Calculated properties

1. K₂Ag₂NpTe₄ (No. 12): r2SCAN+rVV10 average Bader volume per K atom 22.2 Å3, average Bader volume per Ag atom 21.9 Å3, average Bader volume per Np atom 22.1 Å3, average Bader volume per Te atom 43.2 Å3
2. Tl6BrCl5 (C2/m): r2SCAN+rVV10 average Bader volume per Tl atom 32.2 Å3, average Bader volume per Br atom 38.3 Å3, average Bader volume per Cl atom 32.4 Å3
3. amorphous 48.2ZnO·20.5In₂O₃·31.3SnO₂: r2SCAN+rVV10 (remark: a learned potential made the glass) mean Born effective charge (BEC) on indium atoms 3.29 e, mean Born effective charge (BEC) on oxygen atoms -2.10 e, mean Born effective charge (BEC) on tin atoms 3.95 e, mean Born effective charge (BEC) on zinc atoms 2.17 e
4. InGa3Al2As6 (Pmm2), on the lattice of InGa3Al2P6: TASK calculated band gap 1.88 eV
5. Ag₂In₂SiS₆ (No. 9), temperature: 300 K: DFT-r2SCAN size of cubic forces relative to harmonic forces in per cent for classical thermal motion 20, four-phonon share of heat-carrying phonon scattering in per cent 23, coherence contribution to lattice thermal conductivity in percent 22
6. Cu₃Ta₇O₁₉ (No. 176), O vacancy, Wyckoff position 4e at (0, 0, 0.16): r2SCAN with HSE06 band edges (remark: further charges may be stable) number of unpaired electrons (q = +2) 0.00, number of unpaired electrons (q = +1) 1, number of unpaired electrons (q = 0) 0.00
7. YNi₄Zn₂ (No. 139): DFT-r2SCAN Ni–Ni nearest-neighbor distance 2.38 Å, Zn–Zn nearest-neighbor distance 2.46 Å, nearest-neighbour bond length d(Y–Ni) 2.70 Å
8. L12 Cu3Au (Pm-3m): DFT-r2SCAN plasma frequency 7.58 eV, root-mean-square Fermi velocity 10.3 ×10⁵ m/s, ρλ 9.39 ×10⁻¹⁶ Ω m²